Calculated properties

When AlGe2Te (space group P-3m1) is calculated with r2SCAN+rVV10, the total spin moment is 0.00 μB/formula unit. When monoclinic V$_4$CrFe$_3$O$_{16}$ (space group No. 5) is calculated with r2SCAN+U, the total spin moment is 0.00 μB/formula unit. We ran r2SCAN+U on monoclinic WNa$_2$Cl$_6$ (space group No. 14) and found that its total spin moment is 0.00 μB/formula unit. When monoclinic MoFeI$_4$Cl (space group No. 12) is calculated with r2SCAN+U+rVV10, the total spin moment is 0.00 μB/formula unit. We ran r2SCAN+rVV10 on monoclinic Be$_2$Cu$_3$B$_3$Te$_8$ (space group No. 7) and found that its total spin moment is 0.00 μB/formula unit. When rhombohedral YTlS$_2$ (space group No. 166) is calculated with r2SCAN+rVV10, the total spin moment is 0.00 μB/formula unit. When trigonal Ti$_{10}$Si$_3$B$_{17}$ (space group No. 164) is calculated with r2SCAN, the total spin moment is 0.00 μB/formula unit. When orthorhombic Fe$_2$RbS$_3$ (space group No. 63) is calculated with r2SCAN, the total spin moment is 0.00 μB/formula unit. When Hf4VRu (space group P4/mmm) is calculated with SCAN (remark: not the ground state), the total spin moment is 3.61 μB/formula unit. We ran PBE on rhombohedral Gd2Fe17 (space group R-3m) and found that its total spin moment is 24.29 μB/formula unit. When RbLu2F7 (space group P-31c) is calculated with r2SCAN, the total spin moment is 0.00 μB/formula unit. When monoclinic (C$_2$H$_6$O)$_2$(Br$_2$) (space group No. 5) is calculated with r2SCAN+D4, the total spin moment is 0.00 μB/formula unit. We ran r2SCAN+rVV10 on orthorhombic SnPb$_5$O$_8$ (space group No. 18) and found that its total spin moment is 0.00 μB/formula unit. We ran PBEsol on LiMnPt2Sn2 (space group P-4m2) (remark: another spin order may be lower) and found that its total spin moment is 3.62 μB/formula unit. We ran r2SCAN on monoclinic Sr$_3$BaP$_2$Br$_2$ (space group No. 8) and found that its total spin moment is 0.00 μB/formula unit. When NaZnAlAs2 (space group P3m1) is calculated with r2SCAN, the total spin moment is 0.00 μB/formula unit. We ran r2SCAN+D4 on trigonal VHf$_2$ (space group No. 164) and found that its total spin moment is 2.29 μB/formula unit. When TiV2O7 (space group P1) is calculated with r2SCAN+U, the total spin moment is 0.00 μB/formula unit. We ran r2SCAN+rVV10 on orthorhombic CuGdBaTe$_3$ (space group No. 63) and found that its total spin moment is 0.00 μB/formula unit. We ran r2SCAN+D4 on WO2Cl2 (space group Cc) and found that its total spin moment is 0.00 μB/formula unit. When trigonal Ce$_2$NAs (space group No. 156) is calculated with PBEsol (remark: another spin order may be lower), the total spin moment is 1.99 μB/formula unit. When orthorhombic barium metaniobate (space group No. 55) is calculated with r2SCANh, the total spin moment is 0.00 μB/formula unit. When Ag2VF8 (space group P-1) is calculated with r2SCAN+U (remark: the magnetic order is undecided), the total spin moment is 1.00 μB/formula unit. When hexagonal NbSnS$_2$ (space group No. 194) is calculated with r2SCAN, the total spin moment is 0.00 μB/formula unit.